DFT results

crystal; space group; case; experiment; theory; remark; result
Ag3Au2Ga; Pmm2; -; -; r²SCAN; -; "hull distance 108 meV/atom; E_coh per atom 3.05 eV atom⁻¹; DOS(E_F) 0.25 per eV per atom; bare Sommerfeld coefficient 3.54 mJ/(mol K²); D_calc 12.62 g cm⁻³; formation energy with SOC -0.006 eV atom⁻¹"
CrZr3S6; R-3; -; -; r²SCAN; -; "hull distance 6 meV/atom; E_coh per atom 5.49 eV atom⁻¹; DOS(E_F) 0.28 per eV per atom; bare Sommerfeld coefficient 6.6 mJ/(mol K²); D_calc 4.19 g cm⁻³"
GaP₂Pd₇; I4/mmm, tetragonal; -; -; r²SCAN; -; "hull distance 29 meV/atom; E_coh per atom 4.36 eV atom⁻¹; DOS(E_F) 0.37 per eV per atom; bare Sommerfeld coefficient 8.7 mJ/(mol K²); D_calc 9.73 g cm⁻³"
GeKNaO₃; Pna2₁, orthorhombic; -; -; r²SCAN; -; "lattice vibrational entropy at 50 K 12.0 J/(mol K); lattice vibrational entropy at 100 K 43.2 J/(mol K); lattice vibrational entropy at 200 K 100.8 J/(mol K); lattice vibrational entropy at 298 K 145.2 J/(mol K); lattice vibrational entropy at 600 K 237.0 J/(mol K); lattice vibrational entropy at 1000 K 310.2 J/(mol K)"
BiIrS; P2₁3, cubic; -; -; PET-OMAD-S (machine-learned potential); -; "wavenumber of the lowest-lying optical phonon at the Brillouin zone centre (negative if imaginary) 77.18 cm⁻¹; average linear thermal expansion coefficient at room temperature 8.323 ppm/°C; thermodynamic Grüneisen parameter γ_th at room temperature 1.754; constant-pressure heat capacity at room temperature 69.84 J/(mol K); entropy at 298.15 K 95.43 J/(mol K)"
Cu₆Ir₂NiPt; Pm, monoclinic; -; -; PBEsol+DMFT; -; linear specific heat coefficient γ 19.02 mJ/(mol K²)
lithium scandium oxide (LiScO2); I4₁/amd, tetragonal; -; -; r²SCAN; -; "heat capacity C_v at 50 K 5.6 J/(mol K); heat capacity C_v at 100 K 24.0 J/(mol K); heat capacity C_v at 200 K 58.8 J/(mol K); heat capacity C_v at 298 K 76.4 J/(mol K); heat capacity C_v at 600 K 92.8 J/(mol K); heat capacity C_v at 1000 K 97.2 J/(mol K)"
GaMgPdZr; F-43m, cubic; -; -; PBEsol+DMFT; -; linear specific heat coefficient γ 3.696 mJ/(mol K²)
amorphous hafnium silicon aluminum oxide (Hf₀.₇₄Si₀.₁₉Al₀.₀₇O₁.₉₆₅); -; -; -; r2SCAN+rVV10; a learned potential made the glass; "vibrational entropy at room temperature 2.27 k_B per atom; zero-point vibrational energy (ZPVE) 75.9 meV/atom"
F₉K₃Li₂Sc; P-3m1, trigonal; -; -; r²SCAN; -; "hull distance 34 meV/atom; E_coh per atom 4.38 eV atom⁻¹; DOS(E_F) 0.21 per eV per atom; bare Sommerfeld coefficient 7.5 mJ/(mol K²); D_calc 2.93 g cm⁻³"
Bi2MnTe4; R-3m; -; -; r2SCAN+rVV10; -; "theoretical density at a temperature of 300 K 7.20 g cm⁻³; static bulk modulus 31 GPa; bulk modulus K at T = 0 K 30 GPa; bulk modulus K at room temperature 26 GPa; heat capacity C_p at room temperature 174.3 J/(mol K); specific heat capacity at room temperature 0.177 J/g·K"
Al₂CoIr₂MnV₂; P-4m2, tetragonal; -; -; r²SCAN; -; "hull distance 44 meV/atom; E_coh per atom 5.47 eV atom⁻¹; DOS(E_F) 0.49 per eV per atom; bare Sommerfeld coefficient 9.28 mJ/(mol K²); D_calc 10.28 g cm⁻³; formation energy with SOC -0.621 eV atom⁻¹"
diantimony triselenide (Sb2Se3); C2/m, monoclinic; -; Sb2Se3 (Pnma): heat capacity = 29.871 cal/(mol K) (298 K); r2SCAN+rVV10; -; "heat capacity C_v at 50 K 60.5 J/(mol K); heat capacity C_v at 100 K 98.5 J/(mol K); heat capacity C_v at 200 K 117.0 J/(mol K); heat capacity C_v at 298 K 121.0 J/(mol K); heat capacity C_v at 600 K 124.0 J/(mol K); heat capacity C_v at 1000 K 124.5 J/(mol K)"
Sr2AlMoO6; I4/mmm; -; -; r2SCAN+U; -; "heat capacity C_v at 50 K 29 J/(mol K); heat capacity C_v at 100 K 84 J/(mol K); heat capacity C_v at 200 K 157 J/(mol K); heat capacity C_v at 298 K 194 J/(mol K); heat capacity C_v at 600 K 232 J/(mol K); heat capacity C_v at 1000 K 243 J/(mol K)"
FLaPRh (1 0 0); P4/nmm, tetragonal; 5.8 Å film; -; PBEsol+DMFT; -; linear specific heat coefficient γ 6.440 mJ/(mol K²)
K₂O₃Sn₂; I2₁3, cubic; -; -; r²SCAN; -; "lattice vibrational entropy at 50 K 25.2 J/(mol K); lattice vibrational entropy at 100 K 77.0 J/(mol K); lattice vibrational entropy at 200 K 161.7 J/(mol K); lattice vibrational entropy at 298 K 220.5 J/(mol K); lattice vibrational entropy at 600 K 333.9 J/(mol K); lattice vibrational entropy at 1000 K 421.4 J/(mol K)"
MgRh₆Sb₃Si; P-6m2, hexagonal; -; -; r²SCAN; -; "hull distance 62 meV/atom; E_coh per atom 4.80 eV atom⁻¹; DOS(E_F) 0.37 per eV per atom; bare Sommerfeld coefficient 9.6 mJ/(mol K²); D_calc 9.35 g cm⁻³; formation energy with SOC -0.550 eV atom⁻¹"
Ti2ZnN; Cmcm; -; -; r²SCAN; -; "hull distance 0.0 meV/atom; E_coh per atom 5.08 eV atom⁻¹; DOS(E_F) 0.52 per eV per atom; bare Sommerfeld coefficient 4.92 mJ/(mol K²); D_calc 5.78 g cm⁻³"
Au₂Pd₆V; C2/m, monoclinic; -; -; PBEsol+DMFT; -; linear specific heat coefficient γ 37.476 mJ/(mol K²)
MgNiSi; P4/nmm, tetragonal; -; -; GGA-PBEsol; -; "wavenumber of the lowest-lying optical phonon at the Brillouin zone centre (negative if imaginary) 165.7 cm⁻¹; average linear thermal expansion coefficient at room temperature 13.57 ppm/°C; thermodynamic Grüneisen parameter γ_th at room temperature 1.561; constant-pressure heat capacity at room temperature 69.36 J/(mol K); entropy at 298.15 K 78.27 J/(mol K)"
Ca2CrSbO6; P21/c; -; -; r2SCAN+U; -; "heat capacity C_v at 50 K 18 J/(mol K); heat capacity C_v at 100 K 70 J/(mol K); heat capacity C_v at 200 K 150 J/(mol K); heat capacity C_v at 298 K 191 J/(mol K); heat capacity C_v at 600 K 231 J/(mol K); heat capacity C_v at 1000 K 243 J/(mol K)"
O₂ScY; R-3m, rhombohedral; -; -; r²SCAN; -; "hull distance 68 meV/atom; E_coh per atom 6.62 eV atom⁻¹; DOS(E_F) 0.16 per eV per atom; bare Sommerfeld coefficient 1.48 mJ/(mol K²); D_calc 4.12 g cm⁻³"
CaPd2Bi; Pmmn; -; -; r²SCAN; -; "hull distance 20 meV/atom; E_coh per atom 3.78 eV atom⁻¹; DOS(E_F) 0.47 per eV per atom; bare Sommerfeld coefficient 4.40 mJ/(mol K²); D_calc 8.86 g cm⁻³; formation energy with SOC -0.599 eV atom⁻¹"
Sm2Ir3PdSi4; P-4m2; -; -; PBEsol+DMFT; -; linear specific heat coefficient γ 15.13 mJ/(mol K²)